Computed values

PBEsol+D3(BJ) run on InAl2As2Sb (P3m1) finished: S-wave velocity of the polycrystalline material = 2.556 km s⁻¹, Debye temperature (elastic) = 287.5 K
PET-OMat-S (machine-learned potential) run on HfZr2Ti3N6 (C2/m) finished: S-wave velocity of the polycrystalline material = 4.314 km s⁻¹, Debye temperature (elastic) = 645.3 K
SevenNet-0 (machine-learned potential) run on Y4Sc3GaC4O4 (Pm) finished: S-wave velocity of the polycrystalline material = 3.490 km s⁻¹, Debye temperature (elastic) = 468.1 K
PET-OMAD-S (machine-learned potential) run on La2CuOsSi6 (Amm2) finished: S-wave velocity of the polycrystalline material = 2.517 km s⁻¹, Debye temperature (elastic) = 323.9 K